DFT results

GdNi2GeSi (I4mm); r2SCAN; distance between the nearest nickel and silicon atoms: 2.28 Å; distance between the nearest nickel and germanium atoms: 2.36 Å; distance between the nearest gadolinium and germanium atoms: 3.09 Å
monoclinic CeYAc2O6 (cerium yttrium actinium oxide) (P21/c, monoclinic); r2SCAN+U; distance between the nearest yttrium and oxygen atoms: 2.25 Å; distance between the nearest cerium and oxygen atoms: 2.36 Å; distance between the nearest actinium and oxygen atoms: 2.47 Å